[a learned potential, quasi-harmonic to first order, on a structure that the potential relaxed and DFT didn't] Au7Pt [Fm-3m, cubic]: coefficient of linear thermal expansion parallel to c at 300 K (machine learning force field) = 12.0 ppm/K
[r²SCAN+rVV10] Fd-3m ScNi2(100) on I4/mmm Ba2ZrO4(001): d_min (film–substrate) = 2.01 angstrom, interface dipole barrier = 2.68 eV